r²SCAN with spin–orbit coupling predicts that electrons in ThSiO4 (P21/c) (remark: The electrons are so heavy that they may hop rather than move in bands, which the calculation assumes) has a Seebeck coefficient at 300 K (doping 1e+18 per cm³) of -788 μV/K, a Seebeck coefficient at 300 K (doping 1e+19 per cm³) of -589 μV/K, a Seebeck coefficient at 300 K (doping 1e+20 per cm³) of -391 μV/K and a Seebeck coefficient at 300 K (doping 1e+21 per cm³) of -192 μV/K.
HSE06 with spin–orbit coupling predicts that free holes in Sr₃Zn₂P₄ (C2/m) has a Seebeck coefficient at 300 K (doping 1e+18 per cm³) of 415 μV/K, a Seebeck coefficient at 300 K (doping 1e+19 per cm³) of 238 μV/K and a Seebeck coefficient at 300 K (doping 1e+20 per cm³) of 80 μV/K.
HSE06 with spin–orbit coupling predicts that mobile electrons in Y₄TiO₄Se₄ (C2/m) has a Seebeck coefficient at 300 K (doping 1e+18 per cm³) of -562 μV/K, a Seebeck coefficient at 300 K (doping 1e+19 per cm³) of -365 μV/K, a Seebeck coefficient at 300 K (doping 1e+20 per cm³) of -179 μV/K and a Seebeck coefficient at 300 K (doping 1e+21 per cm³) of -11 μV/K.
r²SCAN with spin–orbit coupling gives mobile electrons in MgZn₂S₃ (Imm2) a Seebeck coefficient at 300 K (doping 1e+18 per cm³) of -304 μV/K, a Seebeck coefficient at 300 K (doping 1e+19 per cm³) of -129 μV/K and a Seebeck coefficient at 300 K (doping 1e+20 per cm³) of -34 μV/K.
r²SCAN with spin–orbit coupling gives free holes in Ba₂MgSeO₆ (Fm-3m) a Seebeck coefficient at 300 K (doping 1e+18 per cm³) of 751 μV/K, a Seebeck coefficient at 300 K (doping 1e+19 per cm³) of 552 μV/K, a Seebeck coefficient at 300 K (doping 1e+20 per cm³) of 356 μV/K and a Seebeck coefficient at 300 K (doping 1e+21 per cm³) of 168 μV/K.
HSE06 with spin–orbit coupling predicts that mobile electrons in MoSBr (F-43m) has a Seebeck coefficient at 300 K (doping 1e+18 per cm³) of -549 μV/K, a Seebeck coefficient at 300 K (doping 1e+19 per cm³) of -352 μV/K, a Seebeck coefficient at 300 K (doping 1e+20 per cm³) of -167 μV/K and a Seebeck coefficient at 300 K (doping 1e+21 per cm³) of -45 μV/K.
HSE06 with spin–orbit coupling gives free holes in Sr₅Bi₂Te₂S₆ (P-3m1) a Seebeck coefficient at 300 K (doping 1e+18 per cm³) of 381 μV/K, a Seebeck coefficient at 300 K (doping 1e+19 per cm³) of 186 μV/K and a Seebeck coefficient at 300 K (doping 1e+20 per cm³) of 45 μV/K.
HSE06 with spin–orbit coupling predicts that free holes in Ca₂BiVO₆ (Cmc2₁) has a Seebeck coefficient at 300 K (doping 1e+18 per cm³) of 707 μV/K, a Seebeck coefficient at 300 K (doping 1e+19 per cm³) of 508 μV/K, a Seebeck coefficient at 300 K (doping 1e+20 per cm³) of 309 μV/K and a Seebeck coefficient at 300 K (doping 1e+21 per cm³) of 108 μV/K.
r²SCAN with spin–orbit coupling gives free holes in Ba₂MgH₆ (P-3m1) a Seebeck coefficient at 300 K (doping 1e+18 per cm³) of 667 μV/K, a Seebeck coefficient at 300 K (doping 1e+19 per cm³) of 469 μV/K, a Seebeck coefficient at 300 K (doping 1e+20 per cm³) of 273 μV/K and a Seebeck coefficient at 300 K (doping 1e+21 per cm³) of 90 μV/K.
HSE06 with spin–orbit coupling predicts that mobile electrons in cubic perovskite BaTiO₃ has a Seebeck coefficient at 300 K (doping 1e+18 per cm³) of -601 μV/K, a Seebeck coefficient at 300 K (doping 1e+19 per cm³) of -404 μV/K, a Seebeck coefficient at 300 K (doping 1e+20 per cm³) of -218 μV/K and a Seebeck coefficient at 300 K (doping 1e+21 per cm³) of -80 μV/K.
HSE06 with spin–orbit coupling gives electrons in Sr2(CN2)Cl2 (C2/m) a Seebeck coefficient at 300 K (doping 1e+18 per cm³) of -402 μV/K, a Seebeck coefficient at 300 K (doping 1e+19 per cm³) of -212 μV/K and a Seebeck coefficient at 300 K (doping 1e+20 per cm³) of -66 μV/K.
r²SCAN with spin–orbit coupling gives holes in HfSnO4 (I41md) a Seebeck coefficient at 300 K (doping 1e+18 per cm³) of 569 μV/K, a Seebeck coefficient at 300 K (doping 1e+19 per cm³) of 372 μV/K, a Seebeck coefficient at 300 K (doping 1e+20 per cm³) of 185 μV/K and a Seebeck coefficient at 300 K (doping 1e+21 per cm³) of 54 μV/K.
r²SCAN with spin–orbit coupling predicts that electrons in Ba3AsN (P63/mmc) (remark: The undoped crystal's own electrons and holes change the coefficient by 10 μV/K or more up to 10¹⁸ per cm³ at 900 K, and the second set's often at heavier doping and lower temperature too. Those values hang on the gap, and on giving electrons and holes the same relaxation time. r2SCAN usually makes a gap too narrow. HSE06 gives these bands a gap of 1.40 eV) has a Seebeck coefficient at 300 K (doping 1e+18 per cm³) of -448 μV/K, a Seebeck coefficient at 300 K (doping 1e+19 per cm³) of -257 μV/K, a Seebeck coefficient at 300 K (doping 1e+20 per cm³) of -103 μV/K and a Seebeck coefficient at 300 K (doping 1e+21 per cm³) of -37 μV/K.
r²SCAN with spin–orbit coupling predicts that mobile electrons in CaZnAsF (P4/nmm) has a Seebeck coefficient at 300 K (doping 1e+18 per cm³) of -367 μV/K, a Seebeck coefficient at 300 K (doping 1e+19 per cm³) of -183 μV/K and a Seebeck coefficient at 300 K (doping 1e+20 per cm³) of -65 μV/K.
HSE06 with spin–orbit coupling gives free holes in CsBr₃ (Pnma) a Seebeck coefficient at 300 K (doping 1e+18 per cm³) of 702 μV/K, a Seebeck coefficient at 300 K (doping 1e+19 per cm³) of 503 μV/K, a Seebeck coefficient at 300 K (doping 1e+20 per cm³) of 306 μV/K and a Seebeck coefficient at 300 K (doping 1e+21 per cm³) of 118 μV/K.
HSE06 with spin–orbit coupling predicts that mobile electrons in RuGa₂ (Fddd) has a Seebeck coefficient at 300 K (doping 1e+18 per cm³) of -694 μV/K, a Seebeck coefficient at 300 K (doping 1e+19 per cm³) of -496 μV/K, a Seebeck coefficient at 300 K (doping 1e+20 per cm³) of -299 μV/K and a Seebeck coefficient at 300 K (doping 1e+21 per cm³) of -117 μV/K.
HSE06 with spin–orbit coupling gives mobile electrons in SrAl₂(PO₄)₂F₂ (P2₁2₁2₁) a Seebeck coefficient at 300 K (doping 1e+18 per cm³) of -433 μV/K, a Seebeck coefficient at 300 K (doping 1e+19 per cm³) of -241 μV/K, a Seebeck coefficient at 300 K (doping 1e+20 per cm³) of -92 μV/K and a Seebeck coefficient at 300 K (doping 1e+21 per cm³) of -18 μV/K.
r²SCAN with spin–orbit coupling predicts that mobile electrons in C₂₀H₁₂FeN₈Pd (P-1) (remark: The undoped crystal's own electrons and holes change the coefficient by 10 μV/K or more up to 10¹⁸ per cm³ at 900 K, and the second set's often at heavier doping and lower temperature too. Those values hang on the gap, and on giving electrons and holes the same relaxation time. r2SCAN usually makes a gap too narrow; The electrons are so heavy that they may hop rather than move in bands, which the calculation assumes) has a Seebeck coefficient at 300 K (doping 1e+18 per cm³) of -744 μV/K, a Seebeck coefficient at 300 K (doping 1e+19 per cm³) of -545 μV/K, a Seebeck coefficient at 300 K (doping 1e+20 per cm³) of -345 μV/K and a Seebeck coefficient at 300 K (doping 1e+21 per cm³) of -130 μV/K.
HSE06 with spin–orbit coupling predicts that mobile electrons in Sn₄TeSe₂S (P2/m) has a Seebeck coefficient at 300 K (doping 1e+18 per cm³) of -45 μV/K, a Seebeck coefficient at 300 K (doping 1e+19 per cm³) of -50 μV/K, a Seebeck coefficient at 300 K (doping 1e+20 per cm³) of -40 μV/K and a Seebeck coefficient at 300 K (doping 1e+21 per cm³) of -26 μV/K.
r²SCAN with spin–orbit coupling gives free holes in CaNb₂F₁₂ (C2) (remark: The holes are so heavy that they may hop rather than move in bands, which the calculation assumes) a Seebeck coefficient at 300 K (doping 1e+18 per cm³) of 867 μV/K, a Seebeck coefficient at 300 K (doping 1e+19 per cm³) of 669 μV/K, a Seebeck coefficient at 300 K (doping 1e+20 per cm³) of 470 μV/K and a Seebeck coefficient at 300 K (doping 1e+21 per cm³) of 274 μV/K.
HSE06 with spin–orbit coupling predicts that free holes in RbAuF₄ (I4/mcm) (remark: The holes are so heavy that they may hop rather than move in bands, which the calculation assumes) has a Seebeck coefficient at 300 K (doping 1e+18 per cm³) of 815 μV/K, a Seebeck coefficient at 300 K (doping 1e+19 per cm³) of 617 μV/K, a Seebeck coefficient at 300 K (doping 1e+20 per cm³) of 419 μV/K and a Seebeck coefficient at 300 K (doping 1e+21 per cm³) of 221 μV/K.
r²SCAN with spin–orbit coupling gives electrons in NaSr3BiO6 (R-3c) a Seebeck coefficient at 300 K (doping 1e+18 per cm³) of -402 μV/K, a Seebeck coefficient at 300 K (doping 1e+19 per cm³) of -212 μV/K and a Seebeck coefficient at 300 K (doping 1e+20 per cm³) of -69 μV/K.
r²SCAN with spin–orbit coupling predicts that mobile electrons in YAgCr₂O₈ (I-4) (remark: The undoped crystal's own electrons and holes change the coefficient by 10 μV/K or more up to 10¹⁸ per cm³ at 900 K, and the second set's often at heavier doping and lower temperature too. Those values hang on the gap, and on giving electrons and holes the same relaxation time. r2SCAN usually makes a gap too narrow. HSE06 gives these bands a gap of 2.37 eV) has a Seebeck coefficient at 300 K (doping 1e+18 per cm³) of -598 μV/K, a Seebeck coefficient at 300 K (doping 1e+19 per cm³) of -400 μV/K, a Seebeck coefficient at 300 K (doping 1e+20 per cm³) of -206 μV/K and a Seebeck coefficient at 300 K (doping 1e+21 per cm³) of -55 μV/K.
r²SCAN with spin–orbit coupling predicts that holes in TaCoSi (Pnma) (remark: The undoped crystal's own electrons and holes change the coefficient by 10 μV/K or more up to 10²¹ per cm³ at 300 K, up to 10²¹ at 600 K and up to 10²¹ at 900 K, and the second set's often at heavier doping and lower temperature too. Those values, of which some even have their sign reversed, hang on the overlap, and on giving electrons and holes the same relaxation time. HSE06 gives these bands no gap) has a Seebeck coefficient at 300 K (doping 1e+18 per cm³) of 8 μV/K, a Seebeck coefficient at 300 K (doping 1e+19 per cm³) of 8 μV/K, a Seebeck coefficient at 300 K (doping 1e+20 per cm³) of 10 μV/K and a Seebeck coefficient at 300 K (doping 1e+21 per cm³) of 14 μV/K.